crystal; symmetry; method; result
MnGa4; Im-3m; PET-OMat-S (machine-learned potential); unit cell volume (10 atoms) 176.6 Å³
Co4AgNi; P-6m2; DFT (PBEsol); cell volume (Z = 1) 69.39 Å³
Ti₂Os₃RuSi₂; Pn-3m; DFT (PBEsol); "unit cell volume 212.9 Å³; number of atoms in the cell 16"
IrB₄; R-3m; HSE06 hybrid DFT; "unit cell volume (hexagonal axes, Z = 3) 124.5 Å³; volume per atom 8.303 Å³"
Li2ThP2; P-3m1; r²SCAN+rVV10; "cell volume V 103.0 Å³; number of formula units Z 1; volume per atom 20.59 Å³"
CrMoN₂; Pmm2; SevenNet-0 (machine-learned potential); "unit cell volume 37.77 Å³; number of atoms in the cell 4"
VFe; Pm-3m; DFT-LDA; "unit cell volume 22.21 Å³; number of atoms in the cell 2"
Ba₆Al₄(B₆O₁₃)(B₆O₁₄)(BO₃)₂; P-1; r2SCAN meta-GGA; "unit-cell volume 1432 Å³; number of formula units Z 2; volume per atom 12.56 Å³"